First-principles data

Formula  Symmetry  Functional  Remark  Result
LaPd2Al3  #191  DFT (r2SCAN)  -  cell volume (6 atoms) 111.5 Å³
CaPdCuGa2  #119  DFT-PBEsol  -  cell volume V 182.3 Å³; number of formula units Z 2; volume per atom 18.23 Å³
MgFeO2  C2/m  MACE-MPA-0 (machine-learned potential)  not the ground state  unit cell volume 82.83 Å³; number of atoms in the cell 8
GeSb2Se4  #166  DFT-PBE  -  cell volume (hexagonal axes) 523.8 Å³; number of formula units Z 3
Zr6Os4Hg3  I4/mmm  DFT (r2SCAN)  -  unit cell volume (26 atoms) 500.0 Å³
Li2MnTa3O8  #160  DFT-PBEsol  -  cell volume V (hexagonal axes) 474.8 Å³; number of atoms in the cell 42
Sr3Ca2Ge2N6  #12  DFT (r2SCAN)  -  unit cell volume 852.8 Å³; number of atoms in the cell 52
Hf4Ru5Zn  #123  MACE-MPA-0 (machine-learned potential)  -  unit-cell volume (Z = 1) 164.1 Å³
Cs2HfW2TeO12  #12  hybrid DFT (HSE06)  -  volume of the unit cell (Z = 2) 558.7 Å³
Cu2GaAlSe4  #82  DFT (r2SCAN)  -  cell volume 347.4 Å³; number of formula units Z 2
PdHgPb4  #97  PET-OMat-S (machine-learned potential)  -  cell volume V 328.7 Å³; number of formula units Z 2; volume per atom 27.39 Å³
Rh8Al  #139  DFT (r2SCAN)  -  unit-cell volume (Z = 2) 247.3 Å³
CuPt2AgAl4  #65  DFT-PBEsol  -  unit-cell volume (Z = 2) 229.8 Å³
YSc2GaO  Cmcm  MACE-MPA-0 (machine-learned potential)  -  unit-cell volume 365.3 Å³; number of formula units Z 4
Sc6Zn7  R-3m  MACE-MPA-0 (machine-learned potential)  -  conventional cell volume (hexagonal axes) 712.5 Å³; number of atoms in the cell 39
Ge3Si  P3m1  DFT-PBE  -  volume of the unit cell 182.7 Å³; number of formula units Z 2
wurtzite indium nitride  #186  vdW-DF3-opt1  -  unit-cell volume 62.31 Å³; number of atoms in the cell 4
MgGeP2  I-42d  DFT (r2SCAN)  -  volume of the conventional unit cell (16 atoms) 352.9 Å³; volume per atom 22.05 Å³
SrCd2Br6·8H2O  #18  r2SCAN+rVV10  -  unit cell volume 865.9 Å³; number of atoms in the cell 66
SnCO4  #166  DFT (r2SCAN)  -  cell volume V (hexagonal axes) 646.9 Å³; number of formula units Z 6
YLuS3  #63  PET-MAD-S 1.6 (machine-learned potential)  -  unit cell volume (20 atoms) 440.5 Å³
Na2IrTeO6  #146  DFT (r2SCAN)  -  volume of the conventional unit cell (hexagonal axes, 30 atoms) 380.4 Å³; volume per atom 12.68 Å³
Al2(CN2)3  #12  DFT (r2SCAN)  -  unit cell volume (Z = 2) 232.5 Å³
ordered Hf0.5Ti0.5O2  #123  DFT (LDA)  -  volume of the conventional unit cell 58.00 Å³; number of atoms in the cell 6